1. Na3Li3Fe2F12 (Ia-3d): HSE06 calculated lowest direct bandgap 5.41 eV
2. monoclinic W2TiC2Si (Cm): SevenNet-l3i5 (machine-learned potential) (remark: doubtful: it relaxed to a cell whose proportions differ from the given one's by over 8%) volume 12.0 Å3/atom
3. hexagonal LaZnIn (P63mc): PBEsol volume 24.7 Å3/atom
4. orthorhombic CsY2CuTeSe3 (Cmcm): HSE06 calculated electronic band gap 1.86 eV
5. monoclinic Rb2WCl4F2 (C2/m): r2SCAN+U+rVV10 shifted to the HSE06 gap calculated absorption onset energy minus bandgap 1.70 eV, 589 nm absorption coefficient due to k-conserving transitions 0.00 per μm, maximum theoretical PV efficiency for a 0.5-micrometer-thick absorber (direct absorption only) 2.4 %
6. orthorhombic Zr8FeRh3 (C222): r²SCAN average Bader volume per Zr atom 18.3 Å³, average Bader volume per Fe atom 20.1 Å³, average Bader volume per Rh atom 23.4 Å³
7. orthorhombic TeO2 (Fdd2), substitutional carbon on the oxygen site (C_O), in the growth environment that most promotes this defect: r2SCAN with HSE06 band edges E_f(q = +4, EF = E_VBM) -3.18 eV, E_f(q = +3, EF = E_VBM) -1.57 eV, E_f(q = +1, EF = E_VBM) 2.88 eV, E_f(q = 0, EF = E_VBM) 4.93 eV, E_f(q = -1, EF = E_VBM) 7.92 eV, E_f(q = -2, EF = E_VBM) 10.33 eV
8. hexagonal Ag5Au (P-62m): r²SCAN rigidity modulus 29.7 GPa, E-modulus 81.9 GPa, Poisson's ratio σ 0.38, density 11.7 g/cm^3, bulk modulus B 110 GPa, elastic anisotropy (universal index) 0.31
9. orthorhombic YZn2Ge2 (Cmcm): r²SCAN ΔHf -0.40 eV per atom
10. tetragonal TiWN2 (P4/mmm): r²SCAN density 11.01 g/cm^3, E_coh 6.45 eV per atom, density of states at the Fermi level 0.50 per eV per atom
11. YPd4Au7 (P-1): r²SCAN average Bader volume per Y atom 13.0 Å³, average Bader volume per Pd atom 16.3 Å³, average Bader volume per Au atom 18.4 Å³
12. trigonal Zn2SnF6 (P-31m), electron carriers: HSE06 + spin-orbit coupling maximum power factor per unit relaxation time (PF/τ) for Seebeck magnitudes ≥ 100 μV/K at 600 K 8.5 ×10¹⁰ W/(m K² s), maximum power factor per unit relaxation time (PF/τ) for Seebeck magnitudes ≥ 100 μV/K at 900 K 19 ×10¹⁰ W/(m K² s)